Simulation summary

Crystal & Symmetry & Theory & Result \\
\hline
Bi$_{2}$Se$_{2}$S & Pnma, orthorhombic & r2SCAN+rVV10 & interlayer slip barrier per unit area 5.39 meV/Å²; sliding barrier ΔE$_{slide}$ (larger value if there are two inequivalent gaps) 5.39 meV/Å² \\
TlTbP$_{2}$Se$_{6}$ & P2$_{1}$, monoclinic & r2SCAN+rVV10 & bulk elastic modulus 30 GPa \\